First-principles data

Calculations on scandium oxychloride (C2/m) with r2SCAN+D3(BJ) yield a Cl-site bond distance averaged over the first neighbor shell of 3.334 Å.